r2SCAN+rVV10 gives IrTe6Br3 (R-3c) a unit cell volume (hexagonal axes) of 1866 Å³, a number of atoms in the cell of 60 and a volume per atom of 31.09 Å³.
PBE gives RhPd4Pt3 (R-3m) a unit cell volume (hexagonal axes) of 365.3 Å³, a number of formula units Z of 3 and a volume per atom of 15.22 Å³.
PBEsol gives K2NiF4-type Ca2SiO4 (I4/mmm) a unit cell volume of 147.8 Å³ and a number of formula units Z of 2.
PBEsol gives Ca3Mg4 (I4/mmm) a unit cell volume (14 atoms) of 412.0 Å³ and a volume per atom of 29.43 Å³.